Computed values

| Crystal | Space group | Theory | Remark | Result |
|---|---|---|---|---|
| cadmium ferrite (CdFe2O4) | - | Boltzmann equation in r2SCAN+U | without scattering by spins | ratio of the best direction's lattice thermal conductivity to the worst's at 300 K by the Boltzmann equation in r2SCAN+U 1.00; lattice thermal conductivity in its worst direction at 300 K by the Boltzmann equation in r2SCAN+U 10.10 W/(m K); mean lattice thermal conductivity at 300 K by the Boltzmann equation in r2SCAN+U 10.10 W/(m K) |
| MgNi4O8 | R-3m | Boltzmann equation in r2SCAN+U | without scattering by spins | ratio of the best direction's lattice thermal conductivity to the worst's at 300 K by the Boltzmann equation in r2SCAN+U 4.59; lattice thermal conductivity in r2SCAN+U at 300 K in the worst direction 9.70 W/(m K); mean lattice thermal conductivity at 300 K by the Boltzmann equation in r2SCAN+U 32.86 W/(m K) |